With SCAN, we obtain for the strontium thallium oxide SrTlO3 in Pm-3m a cell volume of 75.14 Å³ and a number of atoms in the cell of 5.
Calculations on the barium lead hafnium oxide BaPbHf2O6 in Pmm2 with GGA-PBEsol yield a unit-cell volume of 143.8 Å³, a number of atoms in the cell of 10 and a volume per atom of 14.38 Å³.